HSE06 run on KInP₂S₇ (C2, no. 5) finished: calculated minimum direct band gap = 3.20 eV, calculated E_g (with SOC) = 3.20 eV
r2SCAN+rVV10 run on RbHPo (Amm2, no. 38) finished: ε_2^inter(3 eV) = 0.26, ε_2^inter(5 eV) = 6.1
r²SCAN run on NiCu₅Ga₂ (Pbam, no. 55) finished: principal EFG component V_zz at the Ni site = -3.46 ×10²¹ V/m², quadrupole asymmetry parameter for nickel = 0.02, absolute value of eQV_zz/h at the nickel nucleus = 13.6 MHz, position of the highest-frequency peak in the nickel NQR spectrum = 6.78 MHz, principal EFG component V_zz at the Ga site = 1.52 ×10²¹ V/m², quadrupole asymmetry parameter for gallium = 0.15
r²SCAN run on SrIrGa₄ (Pmma, no. 51), 193Ir Mössbauer parameters finished: Ir isomer shift δ (vs. Ir metal) = 0.20 mm/s
r²SCAN run on cubic zirconium vanadate (Pa3̄, no. 205) finished: max. phonon frequency = 1047 1/cm, arithmetic mean of the phonon frequencies = 388 1/cm, Debye temperature from the mean lattice vibrational frequency = 744 K, maximum phonon gap width Δω_max = 217 1/cm, ZPE = 72.2 meV/atom, gravimetric heat capacity at constant volume (298 K) = 0.603 kJ/(kg K)
r2SCAN+rVV10 with HSE06 band edges run on Zr2SeS3 (C2/m), Nb on Zr's site, site 4i at 0.25 0 0.12, in the growth that favours it most finished: formation energy E_f of the defect with charge +1 for a Fermi level at the top of the valence band = -0.15 eV, formation energy E_f of the defect with charge 0 for a Fermi level at the top of the valence band = 0.77 eV, formation energy E_f of the defect with charge -1 for a Fermi level at the top of the valence band = 1.94 eV, formation energy E_f of the defect with charge -2 for a Fermi level at the top of the valence band = 3.31 eV
r2SCAN+rVV10 run on Sn₄GeSiSe₃S₅ (P1, no. 1) finished: density ρ = 4.50 g/cm³, cohesive energy = 3.79 eV atom⁻¹
r²SCAN run on YScAg₆ (C2/m, no. 12) finished: ⟨V_Bader⟩(Y) = 15.0 Å^3, ⟨V_Bader⟩(Sc) = 11.5 Å^3, ⟨V_Bader⟩(Ag) = 21.1 Å^3
r²SCAN run on GdFe₂B₂ (I4/mmm, no. 139) (remark: metallic, and in good metals electrons carry most of the heat) finished: K/G = 1.80, P-wave velocity V_P = 5.54 km/s, speed of sound (transverse waves) = 3.13 km/s, v_m = 3.48 km/s, θ_D = 449 K, κ_ph,min = 1.2 W/m·K
r²SCAN run on W2Mn3Si (P63/mmc) finished: worst-axis resistivity scaling figure of merit ρ_0 × λ = 32.5 ×10⁻¹⁶ Ω m²
r²SCAN run on NiSn₄ (I4/mmm, no. 139), (001)-plane biaxial strain: +2.4% finished: lowest zone-centre optic mode frequency (negative when imaginary) = 13.44 1/cm
PET-OMAD-S (machine-learned potential) run on RbYS2 (R-3m), +3.6% shear strain between [11-20] and [0001] finished: strain energy = 2.945 meV/atom, shear stress component = 1.015 GPa